DFT results

Within r²SCANh, triclinic Cu8HgCd15In7BS32 (space group P1, no. 1) is found to have a density of 4.85 g/cm³ and an energy above competing phases of 30 meV/atom.